- discandium trisulfide (R$\bar{3}$m): PET-MAD-S 1.6+D3(BJ) (machine-learned potential) volume of the conventional unit cell (hexagonal axes) 335.6 Å³, number of formula units Z 3
- YIrAl2 (Cmcm): DFT (PBEsol) volume of the conventional unit cell 297.3 Å³, number of formula units Z 4
- alpha-tristrontium phosphate (R$\bar{3}$m): vdW-DF3-opt2 volume of the conventional unit cell (hexagonal axes, Z = 3) 496.5 Å³
- BiMo$_{2}$O$_{7}$ (P$\bar{1}$): r2SCAN+rVV10 volume of the conventional unit cell (Z = 4) 520.8 Å³